First-principles data

Crystal	Symmetry	Theory	Result
Ga5Ir2Ba2	P4/mmm	r2SCAN	unit cell volume (Z = 1) 234.1 Å³; volume per atom 26.01 Å³
Bi2MgBa2	Ibam	r2SCAN+rVV10	unit cell volume 783.0 Å³; number of formula units Z 4
Ta2CrIr	P4/mmm	BLYP	unit cell volume (Z = 1) 64.95 Å³
ordered ScTe0.5Se0.5	P4/mmm	PET-OMAD-S (machine-learned potential)	unit cell volume (4 atoms) 88.49 Å³
Pd2Mg	Pnma	r2SCAN	unit cell volume 183.5 Å³; number of formula units Z 4
Mo16RuMg7O56	P1	HSE06	unit cell volume 1284 Å³; number of formula units Z 1
HfCrCN	Cm	MACE-MPA-0 (machine-learned potential)	unit cell volume 79.98 Å³; number of formula units Z 2
RuTcZr2	Fm-3m	r2SCAN	unit cell volume 278.6 Å³; number of formula units Z 4
ordered Ge0.25Si0.75O2	C2/m	rigid-ion Morse (force field)	unit cell volume (24 atoms) 206.6 Å³
Ba6NO3F2	C2/m	PBEsol	unit cell volume (24 atoms) 505.4 Å³
Ni2Co4Nb5Ti	Imm2	PBEsol	unit cell volume (Z = 2) 324.7 Å³
C20H26O16Zn2	P-1	r2SCAN+rVV10	unit cell volume 565.1 Å³; number of atoms in the cell 64; volume per atom 8.830 Å³
Cu3Ni5	R-3m	EAM (force field)	unit cell volume (hexagonal axes, 24 atoms) 269.3 Å³; volume per atom 11.22 Å³
TiO	Fm-3m	LAK	unit cell volume (Z = 4) 80.39 Å³
delafossite CuScO2	R-3m	PBEsol+U	unit cell volume (hexagonal axes) 150.2 Å³; number of formula units Z 3
Co4FeZr	F-43m	r2SCAN	unit cell volume 305.8 Å³; number of formula units Z 4
Ti4P3	I-43d	r2SCAN	unit cell volume (28 atoms) 407.1 Å³; volume per atom 14.54 Å³
TiZn	P4/nmm	PBEsol	unit cell volume 60.17 Å³; number of formula units Z 2
stannite-type SnHgCu2S4	-	SevenNet-0 (machine-learned potential)	unit cell volume 351.3 Å³; number of formula units Z 2
ordered Cd0.5Hg0.25Zn0.25Se	P3m1	Stillinger-Weber (force field)	unit cell volume 211.4 Å³; number of atoms in the cell 8
huntite-type YGa3B4O12	R32	PBE	unit cell volume (hexagonal axes, 60 atoms) 596.2 Å³
ordered MgGe0.5Si0.5N2	Pc	PBEsol	unit cell volume 179.5 Å³; number of atoms in the cell 16
SnLaSe	P4/nmm	r2SCAN+rVV10	unit cell volume (6 atoms) 169.3 Å³; volume per atom 28.22 Å³
HgLi2O2	Amm2	r2SCAN	unit cell volume (Z = 4) 249.0 Å³